Simulation summary

[SevenNet-l3i5 (machine-learned potential)] hexagonal Al1 La1 Pd2 (P63/mmc): modulus of rigidity (Hill average) = 21.91 GPa, E_Hill = 60.82 GPa, single-crystal elastic constant C11 = 130.1 GPa, single-crystal elastic constant C12 = 87.84 GPa, single-crystal elastic constant C13 = 71.76 GPa, single-crystal elastic constant C33 = 105.1 GPa
[r²SCAN] orthorhombic Ru1 Y1 Zn1 (Imma): density of states at the Fermi level = 0.62 per eV per atom
[r2SCAN with HSE06 band edges] orthorhombic Hg1 Mg2 S3 (Fdd2), lithium at the mercury position (Li_Hg): 0–0 transition energy for electron capture starting from charge state 0 = 2.09 eV, Franck–Condon shift for electron capture at charge 0 = 0.88 eV, ⟨ħω⟩ (e⁻ capture, initial q = 0) = 30 meV, lower limit of the Huang-Rhys parameter for electron capture at q = 0 = 29.4, classical barrier for electron capture by multiphonon emission at a center of charge 0 = 0.41 eV, photoluminescence peak energy for radiative recombination of a conduction-band electron with the defect in charge state 0 = 1.21 eV
[r²SCAN] monoclinic As16 O41 (C2): heat of formation = -1.13 eV/atom
[r2SCAN+SOC] rhombohedral Al1 Sb1 Te1 Zn1 (R3m), n-type carriers: maximum power factor divided by relaxation time at 300 K = 24 ×10¹⁰ W/(m K² s), maximum power factor divided by relaxation time at 600 K = 86 ×10¹⁰ W/(m K² s), maximum power factor divided by relaxation time at 900 K = 160 ×10¹⁰ W/(m K² s)
[HSE06+D3(BJ)] Bi1 Hf1 Te1, nanosheet, parallel-stacked bilayer, Te on top of Te: density of states within about 0.2 eV of the Fermi energy = 0.342 states/eV per atom
[GGA-PBEsol] rhombohedral Ba4 O12 Ru2 Ta1 Zr1 (R-3m), (0001) biaxial strain, ε∥ = +1%, ε⊥ = 0: calculated bandgap energy = 0.00 eV
[r2SCAN+SOC] orthorhombic K2 Li14 O14 Pb3 (Immm): valence-band spin-splitting energy = 0.00 meV, spin-splitting coefficient αVB = 0.00 eV Å, SOC-induced conduction-band spin splitting = 0.00 meV, spin-splitting parameter α of the conduction band = 0.00 eV Å
[r²SCAN] tetragonal Pd3 S1 Se2 (P42/mbc): Pd 4d orbital occupancy per atom = 9.0, barycentre of the filled part of the Pd 4d band referenced to the valence band edge Ev = -2.33 eV, Se 4p orbital occupancy per atom = 4.3, barycentre of the filled part of the Se 4p band referenced to the valence band edge Ev = -3.31 eV, S 3p orbital occupancy per atom = 4.4, barycentre of the filled part of the S 3p band referenced to the valence band edge Ev = -3.64 eV
[HSE06] C4H4N4Cl2 (P21/c): calculated smallest direct gap = 3.00 eV, calculated fundamental gap including spin–orbit effects = 2.91 eV
[r2SCAN+rVV10] monoclinic Mo4 S1 Te9 V1 (Cm): heat of formation = -0.35 eV/atom
[HSE06] Ca2BiO2(AsO4) (Cmc21), interstitial H: (+/-) thermodynamic transition level above the valence band edge = 3.12 eV, (+/-) thermodynamic transition level below the conduction band edge = 1.41 eV
[r2SCAN+rVV10] (NH4)2Pd(C2O4)2·2H2O (P21/c): n-type DOS effective mass = 35 m_e, effective DOS Nc (T = 300 K) = 5.1e+21 cm^-3, energy separation between the two lowest conduction bands = 0.00 eV, effective hole mass = 13 m_e, effective hole mass for density of states calculations = 13 m_e, Nv at 300 K = 1.1e+21 cm^-3
[r2SCAN with HSE06 band edges] monoclinic Ba4 Ga2 O7 (P21/c), tin at the gallium position (Sn_Ga), Wyck. 4e, frac. coords [0.07, 0.07, 0.2] (remark: further charges may be stable): (+/-) thermodynamic transition level above the valence band edge = 3.24 eV, (+/-) thermodynamic transition level below the conduction band edge = 1.81 eV
[r2SCAN+rVV10] Y5Ge6 (Cmcm): heat of formation = -0.93 eV/atom
[r²SCAN] orthorhombic Al1 Au5 Cu2 (Pbam): net magnetic moment μ = 0.00 μB per atom